[PBEsol+DMFT] monoclinic Ti6In6P2N (C2/m, #12): electronic heat capacity coefficient γ = 20.67 mJ/(mol K²)